Simulation summary

| Crystal | Symmetry | Theory | Remark | Result | measured |
|---|---|---|---|---|---|
| anhydrite (calcium sulphate) (CaSO4) | - | DFT-r2SCAN | - | isochoric heat capacity CV at T = 50 K 16.8 J/(mol K); isochoric heat capacity CV at T = 100 K 46.2 J/(mol K); isochoric heat capacity CV at T = 200 K 78.6 J/(mol K); isochoric heat capacity CV at T = 298 K 98.4 J/(mol K); isochoric heat capacity CV at T = 600 K 128.4 J/(mol K); isochoric heat capacity CV at T = 1000 K 141.0 J/(mol K) | heat capacity 99.6 J/(mol K) (anhydrous, 298 K) |
| tetragonal VW₂ | I4/mmm, no. 139 | DFT-r2SCAN | - | ΔE_hull 0.0 meV per atom; crystal binding energy relative to isolated atoms 6.97 eV/atom; DOS at the Fermi level 0.43 per eV per atom; γ_band 3.03 mJ/(mol K²); crystal density 15.52 g/cm³; spin-orbit-corrected formation energy per atom -0.083 eV/atom | - |
| La7Y2 | P-62m | DFT-r2SCAN | - | ΔE_hull 36 meV per atom; crystal binding energy relative to isolated atoms 3.94 eV/atom; DOS at the Fermi level 1.28 per eV per atom; γ_band 27.09 mJ/(mol K²); crystal density 5.72 g/cm³ | - |
| orthorhombic Ba₃OSb₂ | Pbam, no. 55 | r2SCAN+rVV10 | - | isochoric heat capacity CV at T = 50 K 78.0 J/(mol K); isochoric heat capacity CV at T = 100 K 116.4 J/(mol K); isochoric heat capacity CV at T = 200 K 138.6 J/(mol K); isochoric heat capacity CV at T = 298 K 144.0 J/(mol K); isochoric heat capacity CV at T = 600 K 148.2 J/(mol K); isochoric heat capacity CV at T = 1000 K 149.4 J/(mol K) | - |
| rhombohedral CoPd₂PtSe₆ | R3̄, no. 148 | PBEsol+DMFT | - | Sommerfeld coefficient γ 15.28 mJ/(mol K²) | - |
| tetragonal NOV₄ | I4₁md, no. 109 | PBEsol+DMFT | - | Sommerfeld coefficient γ 13.530 mJ/(mol K²) | - |
| tetragonal FeIr₆Mn | P4/mmm, no. 123 | DFT-r2SCAN | - | ΔE_hull 22 meV per atom; crystal binding energy relative to isolated atoms 6.49 eV/atom; DOS at the Fermi level 0.85 per eV per atom; γ_band 16.00 mJ/(mol K²); crystal density 18.92 g/cm³; spin-orbit-corrected formation energy per atom -0.168 eV/atom | - |
| tetragonal PbTeZr | P4/nmm, no. 129 | PET-OMAD-S (machine-learned potential) | - | entropy S at T = 298.15 K 126.15 J/(mol K) | - |
| trigonal GaSiTe₃ | P3̄1m, no. 162 | r2SCAN+rVV10 | - | isochoric heat capacity CV at T = 50 K 57.5 J/(mol K); isochoric heat capacity CV at T = 100 K 89.5 J/(mol K); isochoric heat capacity CV at T = 200 K 110.0 J/(mol K); isochoric heat capacity CV at T = 298 K 117.0 J/(mol K); isochoric heat capacity CV at T = 600 K 122.5 J/(mol K); isochoric heat capacity CV at T = 1000 K 124.0 J/(mol K) | - |
| orthorhombic MnScSi | Pnma, no. 62 | PBEsol+DMFT | - | Sommerfeld coefficient γ 40.26 mJ/(mol K²) | - |
| monoclinic CaLa₈S₁₂ | Cc, no. 9 | DFT-r2SCAN | - | ΔE_hull 24 meV per atom; crystal binding energy relative to isolated atoms 5.76 eV/atom; DOS at the Fermi level 0.69 per eV per atom; γ_band 34.0 mJ/(mol K²); crystal density 5.09 g/cm³ | - |
| trigonal NbP₂V | P3̄m1, no. 164 | PBEsol+DMFT | - | Sommerfeld coefficient γ 7.352 mJ/(mol K²) | - |
| orthorhombic Au₂BiSn | Pmmn, no. 59 | r2SCAN+rVV10 | - | ΔE_hull 0.0 meV per atom; crystal binding energy relative to isolated atoms 3.48 eV/atom; DOS at the Fermi level 0.37 per eV per atom; γ_band 3.44 mJ/(mol K²); crystal density 12.53 g/cm³; spin-orbit-corrected formation energy per atom -0.059 eV/atom | - |
| Pd₈Al₂₁ with cobalt occupying 5 out of 16 palladium sites and gallium occupying 21 out of 42 aluminum sites | - | DFT-r2SCAN | it fails the test of stability | volume change vs. the unreacted elements -9.41 %; enthalpy of formation -0.416 eV/atom; signed distance to the convex hull of competing phases (negative if stable) 0.059 eV/atom | - |
| orthorhombic Au₂BiSr₂ | Cmmm, no. 65 | r2SCAN+rVV10 | - | ΔE_hull 11 meV per atom; crystal binding energy relative to isolated atoms 3.68 eV/atom; DOS at the Fermi level 0.27 per eV per atom; γ_band 3.20 mJ/(mol K²); crystal density 9.27 g/cm³; spin-orbit-corrected formation energy per atom -0.856 eV/atom | - |
| monoclinic Cl₉Cu₃Mo | Cc, no. 9 | r2SCAN+rVV10 | - | ΔE_hull 94 meV per atom; crystal binding energy relative to isolated atoms 3.18 eV/atom; DOS at the Fermi level 0.30 per eV per atom; γ_band 9.1 mJ/(mol K²); crystal density 3.11 g/cm³ | - |